At the r2SCAN level, V2MgN3 [No. 193] (remark: the magnetic order is undecided) shows a total spin moment of 0.1 μB/formula unit. According to HSE06+D3, Sn2Cr2S5 [No. 62] has a magnetic moment of 0.00 μB/formula unit. At the r2SCAN level, HfZn2GeO6 [No. 61] shows a total magnetic moment of 0.00 μB/formula unit. According to r2SCAN, Ir3Pb7 [Im-3m] has a total magnetic moment per formula unit of 0.00 μB.